First-principles data

| formula | space group | case | functional | surface electron affinity (EA) [eV] |
|---|---|---|---|---|
| (110)-oriented MnMg4Te4Se surface | I-4 | terminated by half a layer of Mn over Te, from the bulk band edges | r2SCAN+rVV10 | 4.23 |
| (010)-oriented CdGePAs surface | Cc | 8.2 Å thick | PBEsol | 4.46 |
| (10-10)-oriented β-strontium cyanamide surface | R-3m | 6.8 Å thick | PBEsol | 3.09 |
| (100)-oriented KHSe3 surface | P-1 | 6.3 Å thick | HISS | 3.04 |